Simulation summary

Crystal, Space group, Method, Unit cell volume [Å³], Number of atoms in the cell
Zr2RhAu6, C2/m, PET-OMAD-S (machine-learned potential), 310.5, 18